Mg6CdZnSe8 (P4/mmm) | DFT-PBEsol | frequency of the lowest Γ-point optical mode (negative values denote imaginary frequencies): -41.96 cm⁻¹
Cd2 N2 Zr1 (P3̄m1, No. 164) | SG4 | volume: 15 Å^3/atom
Rb2Li14Pb3O14 (Immm), N on O's site, site 8l at 0 0.19 0.37, in the growth that favours it most | r2SCAN with HSE06 band edges (remark: further charges may be stable) | formation energy for EF in the middle of the band gap: 4.66 eV
Ge2 Sr1 (I4₁/amd, No. 141), spin-orbit: if heavy | r2SCAN with the coupling to phonons | linear specific heat coefficient γel (r2SCAN, incl. any SOC correction): 5.40 mJ/(mol K²)
Ag3 Al4 Ca2 In1 (P4̄m2, No. 115) | DFT (r2SCAN) | per-atom electron population of the occupied Ag(4d) states: 9.7 | silver 4d band centre (filled states only, Fermi level at zero): -5.59 eV | per-atom electron population of the occupied In(5s) states: 1.1 | indium 5s band centre (filled states only, Fermi level at zero): -6.28 eV | per-atom electron population of the occupied In(5p) states: 2.5 | indium 5p band centre (filled states only, Fermi level at zero): -3.22 eV
Bi3 S3 Sb1 Te3 (Pm, No. 6) | DFT (LDA) | volume: 28 Å^3/atom
NbRu (111) [P4/mmm]/Pr₂O₂S (011̄1) [P3̄m1] | r2SCAN+rVV10 | minimum interfacial distance: 2.04 angstrom | interfacial dipole energy: 1.41 eV
LaCu₂ (0001) [P6/mmm]/AgAlTe₂ (101) [I4̄2d] | r2SCAN+rVV10 | minimum interfacial distance: 3.13 angstrom | interfacial dipole energy: -1.45 eV
chalcopyrite-type ZnGeP₂, conduction electrons | r2SCAN with spin–orbit coupling | thermopower at 600 K for a doping level of 1e+18 cm⁻³: -622 uV/K | thermopower at 600 K for a doping level of 1e+19 cm⁻³: -426 uV/K | thermopower at 600 K for a doping level of 1e+20 cm⁻³: -241 uV/K | thermopower at 600 K for a doping level of 1e+21 cm⁻³: -110 uV/K
As2 Sr3 (P3̄m1, No. 164), on the lattice of Ca3As2 | hybrid DFT (HSE06) | calculated direct band gap: 1.761 eV
Ag2 F6 La1 (C2/m, No. 12) | DFT (r2SCAN) | DOS(EF): 0.39 per eV per atom
WPt9Al2 (P4/mmm), neutral Al vacancy, Al-rich | DFT (r2SCAN) | E_f: 2.8 eV
As2 La1 Y1 (R3̄m, No. 166) | r2SCAN+rVV10 | reflectance at a wavelength of 450 nm: 35 % | reflectance at a wavelength of 550 nm: 33 % | reflectance at a wavelength of 633 nm: 35 % | reflectance at a wavelength of 650 nm: 36 %
Y2ScRuGa3Ge2 (Amm2) | DFT (r2SCAN) | Y 4d partial density of states at the Fermi level per eV per Y atom: 0.38 | Sc 3d partial density of states at the Fermi level per eV per Sc atom: 0.46 | Ru 4d partial density of states at the Fermi level per eV per Ru atom: 0.25 | Ga 4s partial density of states at the Fermi level per eV per Ga atom: 0.023 | Ga 4p partial density of states at the Fermi level per eV per Ga atom: 0.14 | Ge 4s partial density of states at the Fermi level per eV per Ge atom: 0.005
MgZrGa (I4/mmm) | DFT (r2SCAN) | ⟨q_Bader⟩(Zr): 1.24 e | ⟨q_Bader⟩(Ga): -2.43 e
LaZnPO (P4/nmm), (101) surface, ending in La over ZnO, from the bulk band edges | hybrid DFT (HSE06) | surface EA: 1.7 eV
jacobsite (MnFe₂O₄) | Boltzmann equation in r2SCAN+U | wave-like tunneling fraction of the lattice thermal conductivity at 300 K from the Boltzmann transport equation with r2SCAN+U: 3.04 % | average phonon linewidth-to-frequency ratio at 300 K from the Boltzmann transport equation with r2SCAN+U: 1.94 %
Au1 Sn1 Y1 (P6₃mc, No. 186) | HSE06 with spin–orbit coupling | intrinsic carrier conc. (T = 300 K): 2.1e+20 cm^-3 | intrinsic carrier conc. (T = 600 K): 2.4e+20 cm^-3 | intrinsic carrier conc. (T = 900 K): 2.8e+20 cm^-3
Tm₂O₂S (0001) [P3̄m1] grown on SiO₂ (101) [P4₁2₁2] | r2SCAN+rVV10 with HSE06 band edges (remark: 4f levels left out) | valence-band offset (Tm₂O₂S minus SiO₂): 3.09 eV | conduction-band offset (Tm₂O₂S minus SiO₂): -0.334 eV
Ga1 La2 Pd4 Sb3 (P4̄m2, No. 115) | DFT (r2SCAN) | per-atom electron population of the occupied Sb(5p) states: 3.4 | antimony 5p band centre (filled states only, Fermi level at zero): -3.52 eV
As1 Hg1 P1 (R3m, No. 160) | r2SCAN+rVV10 | ratio of bulk modulus to shear modulus: 1.96 | longitudinal sound velocity: 2.71 km s⁻¹ | vt: 1.50 km s⁻¹ | mean sound velocity vm: 1.67 km s⁻¹ | TD: 170 K | glass limit of κ_lat: 0.37 W/mK
Cs4 F5 Rb1 (C2/m, No. 12) | DFT-PBEsol | one-third of the trace of the high-frequency dielectric tensor: 2.377 | long-wavelength index of refraction (isotropic average): 1.542
Ba2AgZn3In4 (P-4m2) | DFT (r2SCAN) | ρλ figure of merit along the worst transport axis: 23.8 ×10⁻¹⁶ Ω m²
spinel Sn₃N₄ (Fd3̄m, No. 227) | vdW-DF-cx | modulus of elasticity in shear (isotropic): 96.5 GPa | isotropic Young's modulus: 244 GPa | polycrystalline Poisson's ratio ν: 0.266 | elastic stiffness c11: 258 GPa | elastic stiffness c12: 132 GPa | elastic stiffness c13: 132 GPa; vs experiment: shear modulus 64 GPa (γ, spinel, nanoindentation)
Ba1 Cs2 Sn2 Te4 (C2/m, No. 12), V_Te (q = 0) defect (7-fold site), 27-atom cell, from the pure elements | PET-OMat-S (machine-learned potential) | E_f: 1.9 eV
pyrochlore Lu₂V₂O₇ (Fd3̄m, No. 227) | r2SCANh | volume: 11 Å^3/atom
Bi1 Sc1 Te3 (R3m, No. 160), Pb_Bi defect | hybrid DFT (HSE06) | trap level Et − Ev (0/−1): 0.00 eV | trap depth Ec − Et (0/−1): 1.29 eV
Ba1 F8 In2 (C2/m, No. 12) | DFT (r2SCAN) | first-neighbor distance r(In–F): 2.17 angstrom | first-neighbor distance r(Ba–F): 2.70 angstrom
Hf5 Hg3 N5 Sc1 (P3m1, No. 156) | DFT (r2SCAN) | enthalpy of formation: -1.4 eV atom⁻¹
glassy Ge₀.₃₄Te₀.₂₆Se₀.₃S₀.₁ | DFT (r2SCAN) (remark: a learned potential made the glass) | DC dielectric constant: 13.5
Al3 In1 S6 (Cm, No. 8), +3% biaxial strain in the (001) plane | DFT (r2SCAN) | unit-cell edge length a: 12.96 angstrom | b: 6.976 angstrom | lattice constant c: 7.002 angstrom | crystallographic density Dx: 2.400 g/cm3 | average nearest-neighbor distance: 2.268 angstrom | minimum distance from Al to its nearest neighbors: 2.206 angstrom
Ca1 Co9 Lu2 (R3̄m, No. 166) | DFT (r2SCAN) | volume: 14 Å^3/atom